{"compound": "Rb3Pb2NiF9", "space_group": "P-3m1", "method": "r2SCAN+U shifted to the HSE06 gap", "direct-transition absorption onset at α = 1 × 10⁴ cm⁻¹ [eV]": 5.38, "computed E_onset − E_g [eV]": 0.26, "direct-transition absorption onset at α = 10 × 10⁴ cm⁻¹ [eV]": 5.57, "coefficient of direct absorption for 589 nm light [per μm]": 0.00, "ideal solar conversion efficiency of a 0.5 micron thick PV cell without phonon-assisted absorption [%]": 0.0}
{"compound": "TbHoO2(CN2)", "space_group": "P3m1", "method": "r2SCAN shifted to the HSE06 gap", "remark": "4f levels left out", "direct-transition absorption onset at α = 1 × 10⁴ cm⁻¹ [eV]": 5.95, "computed E_onset − E_g [eV]": 0.78, "direct-transition absorption onset at α = 10 × 10⁴ cm⁻¹ [eV]": 6.29, "coefficient of direct absorption for 589 nm light [per μm]": 0.00, "ideal solar conversion efficiency of a 0.5 micron thick PV cell without phonon-assisted absorption [%]": 0.0}
{"compound": "CsH5I2O6F4", "space_group": "P21/c", "method": "r2SCAN shifted to the HSE06 gap", "direct-transition absorption onset at α = 1 × 10⁴ cm⁻¹ [eV]": 5.46, "computed E_onset − E_g [eV]": 0.02, "direct-transition absorption onset at α = 10 × 10⁴ cm⁻¹ [eV]": 5.62, "coefficient of direct absorption for 589 nm light [per μm]": 0.00, "ideal solar conversion efficiency of a 0.5 micron thick PV cell without phonon-assisted absorption [%]": 0.0}
{"compound": "Bi2P4O13", "space_group": "C2/c", "method": "r2SCAN shifted to the HSE06 gap + spin-orbit coupling", "direct-transition absorption onset at α = 1 × 10⁴ cm⁻¹ [eV]": 5.41, "computed E_onset − E_g [eV]": 0.08, "direct-transition absorption onset at α = 10 × 10⁴ cm⁻¹ [eV]": 5.49, "coefficient of direct absorption for 589 nm light [per μm]": 0.00, "ideal solar conversion efficiency of a 0.5 micron thick PV cell without phonon-assisted absorption [%]": 0.0}
{"compound": "GeB2S4", "space_group": "Cccm", "method": "r2SCAN shifted to the HSE06 gap", "direct-transition absorption onset at α = 1 × 10⁴ cm⁻¹ [eV]": 2.93, "computed E_onset − E_g [eV]": 0.38, "direct-transition absorption onset at α = 10 × 10⁴ cm⁻¹ [eV]": 3.19, "coefficient of direct absorption for 589 nm light [per μm]": 0.00, "ideal solar conversion efficiency of a 0.5 micron thick PV cell without phonon-assisted absorption [%]": 4.9}
{"compound": "LaMoO4F", "space_group": "C2/m", "method": "r2SCAN shifted to the HSE06 gap", "direct-transition absorption onset at α = 1 × 10⁴ cm⁻¹ [eV]": 5.57, "computed E_onset − E_g [eV]": 0.25, "direct-transition absorption onset at α = 10 × 10⁴ cm⁻¹ [eV]": 5.82, "coefficient of direct absorption for 589 nm light [per μm]": 0.00, "ideal solar conversion efficiency of a 0.5 micron thick PV cell without phonon-assisted absorption [%]": 0.0}
{"compound": "BeP2O6", "space_group": "C2221", "method": "r2SCAN shifted to the HSE06 gap", "direct-transition absorption onset at α = 1 × 10⁴ cm⁻¹ [eV]": 8.97, "computed E_onset − E_g [eV]": 1.04, "direct-transition absorption onset at α = 10 × 10⁴ cm⁻¹ [eV]": 9.90, "coefficient of direct absorption for 589 nm light [per μm]": 0.00, "ideal solar conversion efficiency of a 0.5 micron thick PV cell without phonon-assisted absorption [%]": 0.0}
{"compound": "K4Ni3F10", "space_group": "I4/mmm", "method": "r2SCAN+U shifted to the HSE06 gap", "direct-transition absorption onset at α = 1 × 10⁴ cm⁻¹ [eV]": 6.50, "computed E_onset − E_g [eV]": 0.27, "direct-transition absorption onset at α = 10 × 10⁴ cm⁻¹ [eV]": 6.63, "coefficient of direct absorption for 589 nm light [per μm]": 0.00, "ideal solar conversion efficiency of a 0.5 micron thick PV cell without phonon-assisted absorption [%]": 0.0}
{"compound": "SrTiV2O8", "space_group": "C2/m", "method": "r2SCAN shifted to the HSE06 gap", "direct-transition absorption onset at α = 1 × 10⁴ cm⁻¹ [eV]": 4.04, "computed E_onset − E_g [eV]": 0.22, "direct-transition absorption onset at α = 10 × 10⁴ cm⁻¹ [eV]": 4.55, "coefficient of direct absorption for 589 nm light [per μm]": 0.00, "ideal solar conversion efficiency of a 0.5 micron thick PV cell without phonon-assisted absorption [%]": 0.0}
{"compound": "KNaBe2F6", "space_group": "C2/c", "method": "r2SCAN shifted to the HSE06 gap", "direct-transition absorption onset at α = 1 × 10⁴ cm⁻¹ [eV]": 9.76, "computed E_onset − E_g [eV]": 0.09, "direct-transition absorption onset at α = 10 × 10⁴ cm⁻¹ [eV]": 10.70, "coefficient of direct absorption for 589 nm light [per μm]": 0.00, "ideal solar conversion efficiency of a 0.5 micron thick PV cell without phonon-assisted absorption [%]": 0.0}
{"compound": "Cs2TeCl4F2", "space_group": "I4/mmm", "method": "r2SCAN+rVV10 shifted to the HSE06 gap", "direct-transition absorption onset at α = 1 × 10⁴ cm⁻¹ [eV]": 3.78, "computed E_onset − E_g [eV]": 0.35, "direct-transition absorption onset at α = 10 × 10⁴ cm⁻¹ [eV]": 3.78, "coefficient of direct absorption for 589 nm light [per μm]": 0.00, "ideal solar conversion efficiency of a 0.5 micron thick PV cell without phonon-assisted absorption [%]": 0.3}
{"compound": "CsSbTeO6", "space_group": "Imma", "method": "r2SCAN shifted to the HSE06 gap", "direct-transition absorption onset at α = 1 × 10⁴ cm⁻¹ [eV]": 3.55, "computed E_onset − E_g [eV]": 0.93, "direct-transition absorption onset at α = 10 × 10⁴ cm⁻¹ [eV]": 4.63, "coefficient of direct absorption for 589 nm light [per μm]": 0.00, "ideal solar conversion efficiency of a 0.5 micron thick PV cell without phonon-assisted absorption [%]": 0.9}